Simulation summary

With DFT (r2SCAN), we obtain for FeRuTe4 (P2/m, #10) (temperature: 600 K) a cubic anharmonic force as a percentage of the harmonic force at classical thermal displacements of 17, a percent of heat-carrying phonon scattering due to four-phonon processes of 6 and a tunnelling contribution as a percentage of thermal conductivity of 1.
Calculations on Cd_As (site 1 of 3) in ScAs3S6 (P21/m, #11) (1 in every 12 substituted) with HSE06+D3(BJ) yield a calculated largest spacing between adjacent energy levels near the Fermi level of 1.214 eV and a calculated E_LUMO − E_HOMO of 0.000 eV.